Computed values

When the barium strontium fluoride BaSrF₄ (space group P-6, #174) is calculated with r2SCAN, the magnetic moment is 0.00 μB/formula unit.
When Mn₃O₄(OH)₄ (space group R3m, #160) is calculated with r2SCAN+U (remark: the magnetic order is undecided), the total spin moment is 9.0 μB per formula unit.
When the calcium scandium manganese germanide CaScMn₂Ge₂ (space group P-3m1, #164) is calculated with r2SCAN-L (remark: another spin order may be lower), the net magnetic moment is 6.98 μB per formula unit.
When CrAg₅ intermetallic (space group C2/m, #12) is calculated with mTASK, the magnetic moment is 0.00 μB/formula unit.
We ran r2SCAN+U+rVV10 on V2WI12 (space group C2/m) and found that its total spin moment is 4.00 μB/formula unit.
We ran HSE06 on K₂ReI₃Cl₃ (space group Fmm2, #42) (remark: another spin order may be lower) and found that its magnetic moment is 3.00 μB/formula unit.
We ran PBE on the magnesium cobalt oxide MgCo₃O₄ (space group Cm, #8) (remark: another spin order may be lower) and found that its magnetic moment is 9.00 μB per formula unit.
When the cesium silver sulfide CsAg₃S₂ (space group R-3m, #166) is calculated with r2SCAN, the magnetic moment per formula unit is 0.00 μB.